DFT results

trigonal AlGeSe (space group P-3m1) by r2SCAN+D4 → density 4.07 g/cm³
CsCuMgTe2 (space group Cccm) by r2SCAN+rVV10 → volume 31.1 Å³/atom
CsPbBrCl2 perovskite (space group P4/mmm) by PW91 (remark: doubtful: it includes the strain energy of another functional's geometry) → energy of mixing from CsPbCl3 and CsPbBr3 in the Pm-3m structure 2.379 meV/atom
trigonal BaZnTh2N4 (space group P-3m1) by r2SCAN, of the electrons alone → birefringence 0.024, refractive index 2.633